- ordered CrSe₀.₅S₁.₅ (P3m1, no. 156), at 300 kelvin: r²SCAN+rVV10 median free path (heat carriers) 94 nm, median speed (heat carriers) 3.3 km/s, median lifetime (heat carriers) 20 ps
- NaLiHgTe₂ (I4̄m2, no. 119): PET-MAD-S 1.6 (machine-learned potential) lowest optical phonon at the zone centre (negative if imaginary) 34.72 cm⁻¹